{"compound": "calcite-type scandium orthoborate", "space_group": "R3̄c, No. 167", "method": "r2SCAN, of the electrons alone, at long wavelengths", "optical anisotropy Δn": 0.085, "index of refraction (n)": 1.905, "observed": "refractive index = 1.872 (calcite type, in the basal plane)"}